Simulation summary

| Crystal | Space group | Functional | Remark | Result |
|---|---|---|---|---|
| WNi3 | Pmmn | DFT-r2SCAN | - | 44 component of the elastic stiffness tensor in Voigt notation 110 GPa; 55 component of the elastic stiffness tensor in Voigt notation 80.3 GPa; 66 component of the elastic stiffness tensor in Voigt notation 70.9 GPa |
| Y₅SbS₅ | C2/m | r2SCAN+rVV10 | - | 46 component of the elastic stiffness tensor in Voigt notation -1.6 GPa |
| Hf₃B₄ | Immm | DFT-r2SCAN | - | 44 component of the elastic stiffness tensor in Voigt notation 215 GPa; 55 component of the elastic stiffness tensor in Voigt notation 219 GPa; 66 component of the elastic stiffness tensor in Voigt notation 230 GPa |
| Fe2ScF9 | P-3m1 | r2SCAN+U | - | 11 component of the elastic stiffness tensor in Voigt notation 172 GPa; 12 component of the elastic stiffness tensor in Voigt notation 60.6 GPa; 13 component of the elastic stiffness tensor in Voigt notation 92.8 GPa; 33 component of the elastic stiffness tensor in Voigt notation 141 GPa; 44 component of the elastic stiffness tensor in Voigt notation 88.2 GPa; 14 component of the elastic stiffness tensor in Voigt notation -45.4 GPa |
| Ba2As2S5 | Pca21 | r2SCAN+rVV10 | - | 11 component of the elastic stiffness tensor in Voigt notation 42.4 GPa; 12 component of the elastic stiffness tensor in Voigt notation 24.1 GPa; 13 component of the elastic stiffness tensor in Voigt notation 21.6 GPa; 22 component of the elastic stiffness tensor in Voigt notation 50.4 GPa; 23 component of the elastic stiffness tensor in Voigt notation 19.4 GPa; 33 component of the elastic stiffness tensor in Voigt notation 59.0 GPa |
| BiSbF₈ | P2₁/m | r2SCAN+rVV10 | - | 11 component of the elastic stiffness tensor in Voigt notation 46.0 GPa; 12 component of the elastic stiffness tensor in Voigt notation 24.4 GPa; 13 component of the elastic stiffness tensor in Voigt notation 30.0 GPa; 22 component of the elastic stiffness tensor in Voigt notation 57.4 GPa; 23 component of the elastic stiffness tensor in Voigt notation 31.1 GPa; 33 component of the elastic stiffness tensor in Voigt notation 74.0 GPa |
| KGeIO₆ | P312 | DFT-r2SCAN | - | 11 component of the elastic stiffness tensor in Voigt notation 203 GPa; 12 component of the elastic stiffness tensor in Voigt notation 88.6 GPa; 13 component of the elastic stiffness tensor in Voigt notation 20.2 GPa; 33 component of the elastic stiffness tensor in Voigt notation 55.1 GPa; 44 component of the elastic stiffness tensor in Voigt notation 17.3 GPa; 15 component of the elastic stiffness tensor in Voigt notation -7.0 GPa |
| Ni₂W(CN)₈ | I4/mcm | DFT-r2SCAN | - | 11 component of the elastic stiffness tensor in Voigt notation 35.9 GPa; 12 component of the elastic stiffness tensor in Voigt notation 32.8 GPa; 13 component of the elastic stiffness tensor in Voigt notation 35.5 GPa; 33 component of the elastic stiffness tensor in Voigt notation 70.8 GPa; 44 component of the elastic stiffness tensor in Voigt notation 48.2 GPa; 66 component of the elastic stiffness tensor in Voigt notation 40.0 GPa |
| NbCrGaC | P-3m1 | DFT-r2SCAN | - | 11 component of the elastic stiffness tensor in Voigt notation 303 GPa; 12 component of the elastic stiffness tensor in Voigt notation 98.1 GPa; 13 component of the elastic stiffness tensor in Voigt notation 93.2 GPa; 33 component of the elastic stiffness tensor in Voigt notation 245 GPa; 44 component of the elastic stiffness tensor in Voigt notation 108 GPa; 14 component of the elastic stiffness tensor in Voigt notation -14.6 GPa |
| CaY₂F₈ | C2/m | DFT-r2SCAN | elastically unstable | 11 component of the elastic stiffness tensor in Voigt notation 196 GPa; 12 component of the elastic stiffness tensor in Voigt notation 49.8 GPa; 13 component of the elastic stiffness tensor in Voigt notation 41.2 GPa; 22 component of the elastic stiffness tensor in Voigt notation 204 GPa; 23 component of the elastic stiffness tensor in Voigt notation 57.0 GPa; 33 component of the elastic stiffness tensor in Voigt notation 148 GPa |
| HfZrON₂ | I4mm | DFT-r2SCAN | - | 11 component of the elastic stiffness tensor in Voigt notation 201 GPa; 12 component of the elastic stiffness tensor in Voigt notation 140 GPa; 13 component of the elastic stiffness tensor in Voigt notation 129 GPa; 33 component of the elastic stiffness tensor in Voigt notation 277 GPa; 44 component of the elastic stiffness tensor in Voigt notation 20.1 GPa; 66 component of the elastic stiffness tensor in Voigt notation 133 GPa |
| BaDyFe₄O₇ | P1 | r2SCAN+U | - | 45 component of the elastic stiffness tensor in Voigt notation -4.1 GPa; 46 component of the elastic stiffness tensor in Voigt notation -2.7 GPa; 56 component of the elastic stiffness tensor in Voigt notation 1.7 GPa |